Calculated properties

With r²SCAN, we obtain for tetragonal TlBa₆Lu₂Ta₃O₁₈ (I4/m, No. 87) a unit cell volume (Z = 2) of 891.0 Å³ and a volume per atom of 14.85 Å³.
With r²SCAN, we obtain for Ba3Ir2O9 (P63/mmc) a cell volume V (Z = 2) of 427.6 Å³.